First-principles data

crystal  space group  theory  remark  result
Sn3O5Te  P-1  r2SCAN+rVV10  -  cell volume V (Z = 8) 1156 Å³; volume per atom 16.05 Å³
LuMg3  Pm-3m  DFT (PBEsol)  -  volume of the unit cell (Z = 1) 95.14 Å³; volume per atom 23.79 Å³
Sr2Mg2AgAu3Zn2  C2  r2SCAN meta-GGA  -  volume of the unit cell 447.7 Å³; number of atoms in the cell 20
Sr2IrRhIn4  Amm2  DFT (PBEsol)  -  conventional cell volume 374.2 Å³; number of atoms in the cell 16
TiFeP  Pnma  r2SCAN meta-GGA  -  unit-cell volume (Z = 4) 150.8 Å³
O3-NaCoO2  -  DFT-LDA  -  cell volume (hexagonal axes) 107.5 Å³; number of atoms in the cell 12; volume per atom 8.962 Å³
KAgIn2Se2  P-3m1  DFT (PBE)  -  unit cell volume (Z = 1) 164.3 Å³; volume per atom 27.39 Å³
HfVGe  Fmmm  r2SCAN meta-GGA  -  unit cell volume 393.3 Å³; number of formula units Z 8
SrSnS2  Pm  PET-OMat-S (machine-learned potential)  -  volume of the unit cell 109.0 Å³; number of formula units Z 1; volume per atom 27.25 Å³
Pt2InGa  P4/mmm  MACE-MPA-0 (machine-learned potential)  -  cell volume V (4 atoms) 66.51 Å³
CeZr7O16  P-4m2  r2SCAN meta-GGA  -  unit-cell volume (Z = 1) 354.2 Å³
In4NP2As  R3m  PET-OMat-S+D3(BJ) (machine-learned potential)  -  volume of the conventional unit cell (hexagonal axes, 24 atoms) 568.3 Å³; volume per atom 23.68 Å³
YPd5Si  P4/mmm  WC  -  cell volume V 112.4 Å³; number of atoms in the cell 7
Y7Mn8TiTe8O48  P-1  r2SCAN+U  -  unit cell volume 884.2 Å³; number of atoms in the cell 72
YNiF5  C2/c  HSE06 hybrid DFT  not the ground state  unit-cell volume 402.1 Å³; number of atoms in the cell 28
NdB4  P4/mbm  PBE0  -  volume of the unit cell (20 atoms) 213.6 Å³